DFT results

Crystal & Symmetry & Functional & Result & measured \\
\hline
orthorhombic Gd$_2$GeO$_5$ & Pnma & r²SCAN shifted to the HSE06 gap & refractive index at 589 nm (along a) 1.94; refractive index at 589 nm (along b) 1.96; refractive index at 589 nm (along c) 1.95 & Gd2GeO5 (P21/c): refractive index 1.941 \\
YPdF6 & P-1 & r²SCAN shifted to the HSE06 gap & refractive index at 589 nm (at 46° from b) 1.62; refractive index at 589 nm (at 29° from a) 1.65; refractive index at 589 nm (at 48° from c) 1.68 & - \\
orthorhombic Np$_2$Sr$_2$N$_5$ & Ima2 & r²SCAN shifted to the HSE06 gap & refractive index at 589 nm (along a) 3.83; refractive index at 589 nm (along b) 3.75; refractive index at 589 nm (along c) 3.54 & - \\
triclinic NH$_4$Mg(HSO$_4$)(SO$_4$)·2H$_2$O & P$\bar{1}$ & r²SCAN+rVV10 shifted to the HSE06 gap & refractive index at 589 nm (at 34° from c) 1.54; refractive index at 589 nm (at 52° from b) 1.54; refractive index at 589 nm (at 30° from a) 1.56 & - \\
monoclinic Co$_2$Ca$_3$Si$_4$O$_{14}$ & C2/c & r²SCAN+U shifted to the HSE06 gap & refractive index at 589 nm (perpendicular to the bc plane) 1.80; refractive index at 589 nm (along b) 1.85; refractive index at 589 nm (along c) 1.99 & - \\
Hg2Mo2O7 & P2/c & r²SCAN shifted to the HSE06 gap & refractive index at 589 nm (at 34° from c) 2.38; refractive index at 589 nm (along b) 2.46; refractive index at 589 nm (at 49° from a) 2.68 & - \\
triclinic C$_5$H$_5$AuClNO & P$\bar{1}$ & r²SCAN+rVV10 shifted to the HSE06 gap & refractive index at 589 nm (at 44° from c) 1.76; refractive index at 589 nm (at 35° from a) 2.00; refractive index at 589 nm (at 46° from c) 2.20 & - \\
rhombohedral Na$_3$FeS$_3$O$_{12}$ & R$\bar{3}$ & r²SCAN+U shifted to the HSE06 gap & refractive index at 589 nm (across c) 1.67; refractive index at 589 nm (along c) 1.68 & - \\
Rb2FeCrSe4 & Fddd & r²SCAN+rVV10 shifted to the HSE06 gap & refractive index at 589 nm (along a) 3.18; refractive index at 589 nm (along b) 2.19; refractive index at 589 nm (along c) 1.82 & - \\
orthorhombic NaSi$_3$As$_3$ & Pbam & r²SCAN shifted to the HSE06 gap & refractive index at 589 nm (along a) 3.45; refractive index at 589 nm (along b) 3.28; refractive index at 589 nm (along c) 3.59 & - \\
monoclinic SnBiS$_2$Cl & C2/m & r²SCAN+rVV10 shifted to the HSE06 gap & refractive index at 589 nm (at 32° from c) 3.39; refractive index at 589 nm (along b) 3.79; refractive index at 589 nm (at 30° from a) 4.34 & - \\
triclinic VZnO$_3$ & P$\bar{1}$ & r²SCAN+U shifted to the HSE06 gap & refractive index at 589 nm (at 23° from c) 2.20; refractive index at 589 nm (at 16° from b) 2.29; refractive index at 589 nm (at 24° from a) 2.54 & - \\
rhombohedral Cm$_2$H$_4$Se & R$\bar{3}$m & r²SCAN shifted to the HSE06 gap & refractive index at 589 nm (across c) 3.25; refractive index at 589 nm (along c) 2.89 & - \\
monoclinic Na$_4$CmO$_4$ & C2/m & r²SCAN shifted to the HSE06 gap & refractive index at 589 nm (at 29° from c) 1.63; refractive index at 589 nm (at 17° from b) 1.83; refractive index at 589 nm (at 56° from a) 2.11 & - \\
orthorhombic SnRb$_2$Br$_3$Cl & Immm & r²SCAN+rVV10 shifted to the HSE06 gap & refractive index at 589 nm (along a) 2.19; refractive index at 589 nm (along b) 2.24; refractive index at 589 nm (along c) 1.98 & - \\
tetragonal NpSr$_2$O$_2$N$_2$ & I4/mmm & r²SCAN shifted to the HSE06 gap & refractive index at 589 nm (across c) 2.89; refractive index at 589 nm (along c) 2.34 & - \\
LuBiO4 & P2/c & r²SCAN shifted to the HSE06 gap & refractive index at 589 nm (along b) 2.60; refractive index at 589 nm (at 17° from c) 2.61; refractive index at 589 nm (at 15° from a) 2.83 & - \\
monoclinic C$_{10}$H$_6$Cd$_2$O$_{10}$ & C2/c & r²SCAN+rVV10 shifted to the HSE06 gap & refractive index at 589 nm (at 32° from c) 1.71; refractive index at 589 nm (along b) 1.90; refractive index at 589 nm (at 10° from a) 1.93 & - \\
rhombohedral ZnLaGeBr & R$\bar{3}$m & r²SCAN+rVV10 shifted to the HSE06 gap & refractive index at 589 nm (across c) 3.71; refractive index at 589 nm (along c) 4.48 & - \\
monoclinic SrAg$_2$K$_2$Cl$_6$ & C2/m & r²SCAN+rVV10 shifted to the HSE06 gap & refractive index at 589 nm (along c) 1.68; refractive index at 589 nm (along b) 1.69; refractive index at 589 nm (perpendicular to the bc plane) 1.74 & - \\
tetragonal PaAcSi$_2$O$_8$ & I$\bar{4}$m2 & r²SCAN shifted to the HSE06 gap & refractive index at 589 nm (across c) 1.92; refractive index at 589 nm (along c) 2.01 & - \\
rhombohedral CoSiB$_2$O$_6$ & R$\bar{3}$ & r²SCAN+U shifted to the HSE06 gap & refractive index at 589 nm (across c) 1.82; refractive index at 589 nm (along c) 1.75 & - \\
C13H17NO3SSe2 & P-1 & r²SCAN+rVV10 shifted to the HSE06 gap & refractive index at 589 nm (at 23° from c) 1.75; refractive index at 589 nm (at 13° from b) 1.85; refractive index at 589 nm (perpendicular to the bc plane) 1.94 & - \\
SrNiPdO4 & Imma & r²SCAN+U shifted to the HSE06 gap & refractive index at 589 nm (along a) 2.36; refractive index at 589 nm (along b) 2.60; refractive index at 589 nm (along c) 2.65 & - \\